First-principles data

Within HSE06, KCePo2 [R-3m, No. 166] is found to have a calculated bandgap energy of 1.94 eV.